{"formula": "Sc₂NiPtC", "sg": "P4/mmm", "xc": "r²SCAN", "electrons per atom (filled shells, Sc 3d)": 1.8, "band centre from the Fermi level (filled shells, Sc 3d) [eV]": -2.81, "electrons per atom (filled shells, Ni 3d)": 8.6, "band centre from the Fermi level (filled shells, Ni 3d) [eV]": -2.54, "electrons per atom (filled shells, Pt 5d)": 9.1, "band centre from the Fermi level (filled shells, Pt 5d) [eV]": -3.27}
{"formula": "Ba₂Ag₂ZnO₂Se₂", "sg": "Cmce", "xc": "r²SCAN", "electrons per atom (filled shells, Ag 4d)": 9.9, "band centre from the valence band top (filled shells, Ag 4d) [eV]": -3.62, "electrons per atom (filled shells, Ba 5p)": 5.9, "band centre from the valence band top (filled shells, Ba 5p) [eV]": -12.04, "electrons per atom (filled shells, Zn 3d)": 9.9, "band centre from the valence band top (filled shells, Zn 3d) [eV]": -6.20}